Calculated properties

compound  space group  functional  result
Na2RbPS4  I-42m  GGA-PBEsol  volume of the conventional unit cell 406.3 Å³; number of atoms in the cell 16
Mn3N  P-6m2  LDA  cell volume V (4 atoms) 35.07 Å³
Ti2As  I4/mmm  MS-B86bl  unit cell volume 191.9 Å³; number of atoms in the cell 12
Mn3Pd20P6  Fm-3m  r²SCAN  unit cell volume 1727 Å³; number of formula units Z 4
SnMgSeTe  P63mc  GGA-PBEsol  cell volume (Z = 2) 244.5 Å³
NbV2Ge6  C222  GGA-PBEsol  unit-cell volume (Z = 2) 267.4 Å³; volume per atom 14.86 Å³
HfSi2N4  Pm  GFN1-xTB (tight binding)  volume of the conventional unit cell 180.6 Å³; number of atoms in the cell 14
YScO3  R-3  r²SCAN  volume of the unit cell (hexagonal axes, 30 atoms) 391.2 Å³
IrAl3  P-6m2  MACE-MPA-0 (machine-learned potential)  conventional cell volume (4 atoms) 60.16 Å³
NiAl  P213  GGA-PBE  cell volume 99.02 Å³; number of formula units Z 4; volume per atom 12.38 Å³
SnPbGe2  P3m1  GGA-PBE  unit cell volume (Z = 1) 125.5 Å³
Li2AuVO2  P-3m1  r²SCAN  volume of the conventional unit cell 132.5 Å³; number of atoms in the cell 12
Cs7BiTe  Amm2  r2SCAN+rVV10  volume of the unit cell 1153 Å³; number of atoms in the cell 18
Ru4NiAl2Ge3  Cm  GGA-PBEsol  volume of the conventional unit cell 261.8 Å³; number of formula units Z 2
Mo5Al3  I4/mcm  PET-OMat-S (machine-learned potential)  unit cell volume (32 atoms) 493.5 Å³; volume per atom 15.42 Å³
WMoC2  P-6m2  GGA-PBE  unit cell volume 41.84 Å³; number of formula units Z 1; volume per atom 10.46 Å³
α-BiB3O6  -  HSE  volume of the unit cell 237.2 Å³; number of atoms in the cell 20
VRhNi2  P4/mmm  r²SCAN  volume of the conventional unit cell (4 atoms) 47.13 Å³; volume per atom 11.78 Å³
WNi4Rh  C2/m  r²SCAN  volume of the unit cell (Z = 2) 142.3 Å³; volume per atom 11.86 Å³
MgAl2GeO6  P-3m1  rev-vdW-DF2  cell volume (10 atoms) 106.7 Å³
Na2BaO2  P-3m1  r²SCAN  unit cell volume 83.82 Å³; number of atoms in the cell 5; volume per atom 16.76 Å³
HfNbV2C4  Cmmm  r²SCAN  cell volume 168.0 Å³; number of atoms in the cell 16
TiHf2C2N  P3m1  r²SCAN  unit cell volume 68.78 Å³; number of formula units Z 1
Cd2HgSe3  P3m1  PET-MAD-S 1.6 (machine-learned potential)  unit-cell volume 175.1 Å³; number of formula units Z 1; volume per atom 29.18 Å³